Task: estimate the DFT (r2SCAN) result for a neutral Mo-on-Ta antisite (next to 4 Mo and 4 Ta) in Ta3Mo [Fm-3m] (32-atom cell).
Answer: mean radial shift ⟨Δr⟩ of the defect's first neighbours (negative if inward) -0.038 Å and maximum host-atom displacement 0.051 Å

Q: What does DFT (r2SCAN) give for the point defect Mg$_\text{Al}^{×}$ in Al1 Mg6 Zn1 [C2/m] (32 atoms per supercell)?
A: The mean radial shift ⟨Δr⟩ of the defect's first neighbours (negative if inward) is 0.033 Å and the maximum host-atom displacement is 0.053 Å.

Q: What does DFT (r2SCAN) give for the point defect Rh$_\text{Ir}^{×}$ in Ir1 Rh1 Ti4 [P4/mmm] (24 atoms per supercell)?
A: The mean radial shift ⟨Δr⟩ of the defect's first neighbours (negative if inward) is -0.003 Å and the maximum host-atom displacement is 0.010 Å.

Task: estimate the DFT (r2SCAN) result for the point defect In$_\text{P}^{×}$ (site 3 of 3) in Al1 In5 N3 P3 [P3m1] (36 atoms per supercell).
Answer: mean radial shift ⟨Δr⟩ of the defect's first neighbours (negative if inward) 0.267 Å and maximum host-atom displacement 0.281 Å

Q: What does DFT (r2SCAN) give for the point defect V$_\text{S}^{×}$ in Be1 Cd1 S1 Se1 [P3m1] (36 atoms per supercell)?
A: The mean radial shift ⟨Δr⟩ of the defect's first neighbours (negative if inward) is 0.111 Å and the maximum host-atom displacement is 1.161 Å.

Task: estimate the DFT (r2SCAN) result for the point defect V$_\text{S}^{×}$ (site 4 of 6) in Cd7 S6 Se1 [R3m] (42 atoms per supercell).
Answer: mean radial shift ⟨Δr⟩ of the defect's first neighbours (negative if inward) -0.288 Å and maximum host-atom displacement 0.633 Å

Task: estimate the DFT (r2SCAN) result for a neutral As vacancy (site 2 of 4) in Ga5Al2As4Sb3 [P1] (42-atom cell).
Answer: mean radial shift ⟨Δr⟩ of the defect's first neighbours (negative if inward) -0.198 Å and maximum host-atom displacement 0.704 Å

Q: What does DFT (r2SCAN) give for a neutral Te vacancy (next to 1 Be) in BeCd4Te5 [Imm2] (30-atom cell) (remark: doubtful: the result may have an error that comes from the set-up or the analysis)?
A: The mean radial shift ⟨Δr⟩ of the defect's first neighbours (negative if inward) is 0.629 Å.

Task: estimate the DFT (r2SCAN) result for the point defect V$_\text{Y}^{×}$ in Al1 Y2 Zn1 [Fm$\bar{3}$m] (32 atoms per supercell).
Answer: mean radial shift ⟨Δr⟩ of the defect's first neighbours (negative if inward) -0.067 Å and maximum host-atom displacement 0.097 Å

Q: What does DFT (r2SCAN) give for the point defect V$_\text{Y}^{×}$ in S3 Sr2 Y1 [P$\bar{3}$m1] (24 atoms per supercell)?
A: The mean radial shift ⟨Δr⟩ of the defect's first neighbours (negative if inward) is 0.100 Å and the maximum host-atom displacement is 0.114 Å.

Task: estimate the DFT (r2SCAN) result for the point defect V$_\text{Hg}^{×}$ (site 2 of 3) in Hg3 Se1 Te4 Zn2 [Imm2] (30 atoms per supercell).
Answer: mean radial shift ⟨Δr⟩ of the defect's first neighbours (negative if inward) -0.286 Å and maximum host-atom displacement 0.308 Å

Task: estimate the DFT (r2SCAN) result for a neutral O vacancy in HCoO2 [R-3m] (64-atom cell) (remark: doubtful: a label or description may not fit the structure that was computed).
Answer: mean radial shift ⟨Δr⟩ of the defect's first neighbours (negative if inward) 0.191 Å

Task: estimate the DFT (r2SCAN) result for the point defect In$_\text{Sb}^{×}$ (site 1 of 4) in Ga1 In4 P1 Sb4 [Cm] (30 atoms per supercell).
Answer: mean radial shift ⟨Δr⟩ of the defect's first neighbours (negative if inward) -0.031 Å and maximum host-atom displacement 0.104 Å

Task: estimate the DFT (r2SCAN) result for the point defect Au$_\text{K}^{×}$ in Au1 K1 P1 Rb1 [Ama2] (32 atoms per supercell).
Answer: mean radial shift ⟨Δr⟩ of the defect's first neighbours (negative if inward) -0.075 Å and maximum host-atom displacement 0.798 Å